DFT results

Task: estimate the r2SCAN+rVV10 with HSE06 band edges result for an interstitial hydrogen atom in molybdenite (MoS₂) (space group P6₃/mmc, hexagonal).
Answer: E(0/+1) - E_VBM 0.98 eV, E_CBM - E(0/+1) 0.49 eV, E(-1/0) - E_VBM 1.15 eV and E_CBM - E(-1/0) 0.32 eV

Q: What does HSE06+D3 give for 3C-GaP?
A: The calculated E_g is 2.22 eV.
When it is measured, the band gap is 2.25 eV (p-type).